The (10-10) surface of Rb2AgCoCl6 in P-3m1 (17.8 Å film) was studied in HSE06 hybrid DFT, where its calculated direct band gap equals 2.748 eV.
Nb<sub>2</sub>O<sub>5</sub> (diniobium pentoxide) in No. 12 (uniaxial [100] strain of +1.6%, laterally clamped) was studied in SOGGA11 (remark: doubtful: it relaxed to a cell whose proportions differ from the given one's by over 8%), where its calculated direct band gap equals 2.893 eV. In the lab, unstrained Nb2O5 (orthorhombic, Pbam) shows a band gap of 3.5 eV.
Within r2SCAN meta-GGA, LaAgOSe in No. 129 is found to have a calculated direct band gap of 1.664 eV.
ordered Ge<sub>0.125</sub>Si<sub>0.875</sub> in No. 25 was studied in GW (G0W0 from HSE06), where its calculated direct band gap equals 1.442 eV.